Computed values

U2Tl2S5 (space group Cmce, orthorhombic)
functional: r2SCAN+rVV10
unit cell volume: 897.8 Å³
number of formula units Z: 4

TlAlK2Te4 (space group I-42m, tetragonal)
functional: HSE06 hybrid DFT
unit cell volume: 553.1 Å³
number of atoms in the cell: 16

PtNb6Ta5 (space group Immm, orthorhombic)
functional: r2SCAN meta-GGA
cell volume: 424.8 Å³
number of formula units Z: 2

C15H12CuIN2O (space group P-1, triclinic)
functional: r2SCAN+rVV10
unit-cell volume: 696.3 Å³
number of atoms in the cell: 64
volume per atom: 10.88 Å³

Zn3CoTe4O12 (space group P-1)
functional: r2SCAN+rVV10
volume of the conventional unit cell: 239.2 Å³
number of formula units Z: 1

IrKS2 (space group P-3m1, trigonal)
functional: SevenNet-l3i5 (machine-learned potential)
cell volume (Z = 1): 83.85 Å³

Sn3NiLa2 (space group Pmm2, orthorhombic)
functional: BEEF-vdW
unit cell volume (6 atoms): 165.9 Å³

MgAu2Se4 (space group I41/a)
functional: r2SCAN meta-GGA
cell volume: 625.7 Å³
number of formula units Z: 4
volume per atom: 22.35 Å³